First-principles data

r²SCAN+rVV10 gives Rb2NaLiTe2 (Ibam) an electrons per atom (filled shells, Rb 4p) of 6.0, a band centre from the valence band top (filled shells, Rb 4p) of -11.02 eV, an electrons per atom (filled shells, Te 5s) of 1.8, a band centre from the valence band top (filled shells, Te 5s) of -9.21 eV, an electrons per atom (filled shells, Te 5p) of 5.3 and a band centre from the valence band top (filled shells, Te 5p) of -0.82 eV.
DFT-r2SCAN predicts that Rh2TiSb (I4/mmm) has an electrons per atom (filled shells, Sb 5p) of 3.4 and a band centre from the Fermi level (filled shells, Sb 5p) of -5.01 eV.
r²SCAN+rVV10 predicts that C6H5CuOS (P212121) has an electrons per atom (filled shells, Cu 3d) of 9.8, a band centre from the valence band top (filled shells, Cu 3d) of -2.34 eV, an electrons per atom (filled shells, H 1s) of 0.6, a band centre from the valence band top (filled shells, H 1s) of -7.54 eV, an electrons per atom (filled shells, C 2p) of 2.6 and a band centre from the valence band top (filled shells, C 2p) of -6.10 eV.
r²SCAN+rVV10 gives TlAg3TiTe4 (P-43m) an electrons per atom (filled shells, Tl 6s) of 1.9, a band centre from the valence band top (filled shells, Tl 6s) of -4.87 eV, an electrons per atom (filled shells, Tl 6p) of 1.1, an electrons per atom (filled shells, Ag 4d) of 9.9, a band centre from the valence band top (filled shells, Ag 4d) of -3.94 eV and an electrons per atom (filled shells, Ti 3d) of 2.9.
r²SCAN+rVV10 predicts that Ge4Te3Se (R3m) has an electrons per atom (filled shells, Ge 4s) of 1.9, a band centre from the valence band top (filled shells, Ge 4s) of -7.53 eV, an electrons per atom (filled shells, Ge 4p) of 2.2, an electrons per atom (filled shells, Te 5s) of 1.8, a band centre from the valence band top (filled shells, Te 5s) of -11.60 eV and an electrons per atom (filled shells, Te 5p) of 4.1.
r²SCAN+U predicts that copper(II) niobate (P-1) has an electrons per atom (filled shells, Cu 3d) of 9.2, a band centre from the valence band top (filled shells, Cu 3d) of -3.11 eV, an electrons per atom (filled shells, Nb 4d) of 2.5, a band centre from the valence band top (filled shells, Nb 4d) of -3.76 eV, an electrons per atom (filled shells, O 2p) of 4.9 and a band centre from the valence band top (filled shells, O 2p) of -2.58 eV.
DFT-r2SCAN predicts that Zr3Rh2AuAl3 (P-62m) has an electrons per atom (filled shells, Al 3p) of 2.4 and a band centre from the Fermi level (filled shells, Al 3p) of -3.07 eV.
r²SCAN+U gives Mg2Ni(SeO3)2Cl2 (C2/m) an electrons per atom (filled shells, O 2p) of 5.0 and a band centre from the valence band top (filled shells, O 2p) of -3.01 eV.
DFT-r2SCAN predicts that La8CoCu2 (C2/m) has an electrons per atom (filled shells, La 5d) of 2.3, a band centre from the Fermi level (filled shells, La 5d) of -1.21 eV, an electrons per atom (filled shells, La 4f) of 0.1, a band centre from the Fermi level (filled shells, La 4f) of -1.07 eV, an electrons per atom (filled shells, Co 3d) of 7.9 and a band centre from the Fermi level (filled shells, Co 3d) of -1.73 eV.
DFT-r2SCAN predicts that Sr2ZnSbO6 (R-3) has an electrons per atom (filled shells, Zn 3d) of 9.9, a band centre from the Fermi level (filled shells, Zn 3d) of -4.50 eV, an electrons per atom (filled shells, Sb 5s) of 0.6, a band centre from the Fermi level (filled shells, Sb 5s) of -7.71 eV, an electrons per atom (filled shells, Sb 5p) of 1.0 and a band centre from the Fermi level (filled shells, Sb 5p) of -4.26 eV.
DFT-r2SCAN predicts that K2LiGa3F12 (R-3m) has an electrons per atom (filled shells, K 3p) of 6.0, a band centre from the valence band top (filled shells, K 3p) of -10.14 eV, an electrons per atom (filled shells, Ga 4s) of 0.4, a band centre from the valence band top (filled shells, Ga 4s) of -5.22 eV, an electrons per atom (filled shells, Ga 4p) of 0.6 and a band centre from the valence band top (filled shells, Ga 4p) of -3.18 eV.
DFT-r2SCAN gives BaSi(PO4)2 (R-3m) an electrons per atom (filled shells, O 2p) of 5.1 and a band centre from the valence band top (filled shells, O 2p) of -3.19 eV.
r²SCAN+rVV10 gives SrCa2Ni (Cmcm) an electrons per atom (filled shells, Ni 3d) of 9.2 and a band centre from the Fermi level (filled shells, Ni 3d) of -1.33 eV.
DFT-r2SCAN gives Y2Zr2O5Se2 (I4/mmm) an electrons per atom (filled shells, Se 4p) of 4.7 and a band centre from the valence band top (filled shells, Se 4p) of -1.81 eV.
DFT-r2SCAN predicts that BaPd3In5 (Cmcm) has an electrons per atom (filled shells, Ba 5p) of 6.0, a band centre from the Fermi level (filled shells, Ba 5p) of -14.04 eV, an electrons per atom (filled shells, Pd 4d) of 9.4, a band centre from the Fermi level (filled shells, Pd 4d) of -3.11 eV, an electrons per atom (filled shells, In 5s) of 1.1 and a band centre from the Fermi level (filled shells, In 5s) of -5.73 eV.
DFT-r2SCAN gives La2YRu (Cmcm) an electrons per atom (filled shells, Ru 4d) of 7.4 and a band centre from the Fermi level (filled shells, Ru 4d) of -2.06 eV.